SbInO3 (space group Pnma) was studied in PBEsol, where its unit-cell volume (Z = 4) equals 266.2 Å³ and its volume per atom equals 13.31 Å³.
Within PBEsol, CdZn2SSe2 (space group Cm) is found to have a unit-cell volume of 275.6 Å³ and a number of atoms in the cell of 12.
Within r²SCAN+rVV10, strontium selenate (SrSeO₄) (space group I4₁/amd, No. 141) is found to have a unit-cell volume (24 atoms) of 366.2 Å³ and a volume per atom of 15.26 Å³.
Nd4C6H3 (space group I-43d) was studied in r²SCAN+rVV10, where its unit-cell volume (52 atoms) equals 655.2 Å³.
RuPt₂ (space group P3̄m1, No. 164) was studied in SevenNet-0 (machine-learned potential), where its unit cell volume (3 atoms) equals 45.33 Å³.
Se₂S (space group C2, No. 5) was studied in PBE+D4, where its cell volume equals 141.1 Å³, its number of atoms in the cell equals 6 and its volume per atom equals 23.52 Å³.
Within r²SCAN+rVV10, Tl₄MgCl₆ (space group R3̄c, No. 167) is found to have a unit cell volume (hexagonal axes) of 1880 Å³ and a number of atoms in the cell of 66.
Within PET-MAD-S 1.6 (machine-learned potential), Ti₃Ta₃GeSi₂ (space group P6̄2m, No. 189) is found to have a cell volume (9 atoms) of 142.5 Å³.